compound; symmetry; theory; remark; result
PtTi2; Fd-3m; r²SCAN, quasi-harmonic to first order, at constant pressure, with the electrons' part, if any; -; constant-pressure heat capacity C_p at 300 K computed with the r2SCAN functional 72.9 J/(mol K)
PuSn4Te5; I4/mmm; r²SCAN+rVV10; -; "energy above the convex hull 58 meV/atom; crystal binding energy relative to isolated atoms 3.51 eV/atom; total density of states (TDOS) at E_F 0.29 per eV per atom; Sommerfeld parameter γ from the bare DOS at E_F 6.8 mJ/(mol K²); volumetric mass density 7.02 g/cm3; formation energy per atom including spin-orbit coupling -0.461 eV/atom"
Al3La2Pt; R-3m; r²SCAN; -; "energy above the convex hull 50 meV/atom; crystal binding energy relative to isolated atoms 4.84 eV/atom; total density of states (TDOS) at E_F 0.46 per eV per atom; Sommerfeld parameter γ from the bare DOS at E_F 6.54 mJ/(mol K²); volumetric mass density 7.24 g/cm3; formation energy per atom including spin-orbit coupling -0.778 eV/atom"
AlNb; P6_3/mmc; r²SCAN; -; entropy at 298.15 K 55.76 J/(mol K)
(HfO2)0.59(TiO2)0.41 glass; -; r²SCAN+rVV10; a learned potential made the glass; "vibrational entropy S_vib at 300 K 2.27 k_B per atom; zero-point vibrational energy (ZPVE) 70.9 meV/atom"
In2Rh4YZn; P4/mmm; r²SCAN; -; "energy above the convex hull 0.0 meV/atom; crystal binding energy relative to isolated atoms 4.68 eV/atom; total density of states (TDOS) at E_F 0.17 per eV per atom; Sommerfeld parameter γ from the bare DOS at E_F 3.28 mJ/(mol K²); volumetric mass density 10.07 g/cm3"
Cs2TlPdF6; Fm-3m; r²SCAN; -; "energy above the convex hull 29 meV/atom; crystal binding energy relative to isolated atoms 3.55 eV/atom; total density of states (TDOS) at E_F 0.15 per eV per atom; Sommerfeld parameter γ from the bare DOS at E_F 3.6 mJ/(mol K²); volumetric mass density 5.82 g/cm3; formation energy per atom including spin-orbit coupling -2.248 eV/atom"
pyrochlore Y2Hf2O7; Fd-3m; r²SCAN, harmonic, at constant volume; -; harmonic phonon specific heat C_ph at 298 K using the r2SCAN functional 218 J/(mol K)